We ran Meep, on r2SCAN with the gap of HSE06 on Ti2FeNiAs2 [I-42d, no. 122] and found that its wire-grid extinction ratio at 365 nm is 45.2 dB and its wire-grid transmittance at 365 nm is 61 %.
We ran PBE0 on the (N(O) + V(Al)) complex in corundum (aluminium oxide) (remark: N_O–v_Al(+1) can rearrange into a lower defect; N_O–v_Al can rearrange into a lower defect; v_Al can rearrange into a lower defect) and found that its binding energy (positive if they attract) (N_O(+1) + v_Al(0) → N_O–v_Al(+1)) is 4.73 eV.
When Cr2Br7Cl [Cm, no. 8] is calculated with r2SCAN+rVV10, the net moment is 0.4 μB/atom.
We ran r2SCAN with HSE06 band edges on interstitial H in BiSnSbO6 [P-31c] (in the growth that favours it most) and found that its formation energy with Fermi level in mid gap is 0.24 eV.
We ran DFT-r2SCAN on K2Tl4O7 [P-31m] and found that its distance to the next valence band is 0.00 eV.
When TlPtIO6 [P312, no. 149] is calculated with DFT-r2SCAN, the field gradient Vzz (Tl) is -12.2 ×10²¹ V/m², the field gradient's asymmetry (Tl) is 0.00, the field gradient Vzz (I) is 8.50 ×10²¹ V/m², the field gradient's asymmetry (I) is 0.00, the quadrupole coupling size (I) is 141 MHz and the highest NQR line (I) is 42.4 MHz.
We ran r2SCAN+U on FeTi5(PO4)6 [P1, no. 1] and found that its elastic constant (C24) is -16.9 GPa, its elastic constant (C25) is -3.0 GPa, its elastic constant (C26) is -27.9 GPa, its elastic constant (C34) is -12.0 GPa, its elastic constant (C35) is -22.7 GPa and its elastic constant (C36) is -6.2 GPa.
We ran DFT-HSE06 on Cl(i) in melt-quenched amorphous Si36.36N18.18O45.45 (site-averaged) (remark: this method missed its lab check in oxides; a learned potential made the glass; HSE06 spreads holes too much in silica; only 1 of 6 sites gave a value) and found that its vertical level above valence band (charge 0 to +1) is -0.62 eV, its vertical level below conduction band (charge 0 to +1) is 6.57 eV, its vertical level above valence band (charge -1 to 0) is 0.40 eV and its vertical level below conduction band (charge -1 to 0) is 5.54 eV.
When Ag2HgSiTeSe3 [Cm, no. 8] is calculated with r2SCAN+rVV10, the elastic constant (C46) is -0.6 GPa.
When As vacancy in B6As [R-3m] is calculated with r2SCAN with HSE06 band edges, the unpaired electrons (charge +1) is 0.00, the unpaired electrons (charge 0) is 1 and the unpaired electrons (charge -2) is 1.
We ran DFT-r2SCAN on the (10-10) surface plane of ZnThF6 [R-3m, no. 166] (remark: perhaps lowered by a distortion) and found that its surface energy is 0.4 J/m2.
When C2H12FeN10O6 [P-1, no. 2] is calculated with DFT-HSE06, the calculated gap of one spin is 2.98 eV.
When V(P) (q = 0) in α-zinc metaphosphate (P-rich limit) is calculated with DFT-r2SCAN, the unrelaxed formation energy is 15.49 eV and the change of net moment is 1 μB.
We ran r2SCAN+rVV10 on In4Se3S [Pmn21, no. 31] and found that its energy above hull is 149 meV/atom, its cohesive energy is 3.24 eV/atom and its density is 4.71 g/cm³.
When MnPt5Si [P4/mmm, no. 123] is calculated with DFT-r2SCAN, the states at the Fermi level is 0.55 per eV per atom.
We ran r2SCAN+rVV10 shifted to the HSE06 gap on Sr6BiSb2P [P21/c, no. 14] and found that its calculated onset above band gap is 0.20 eV, its onset of direct absorption at 10 per μm is 1.91 eV, its direct absorption at 589 nm is 16 per μm and its efficiency of an ideal solar cell 0.5 μm thick by direct absorption is 27.5 %.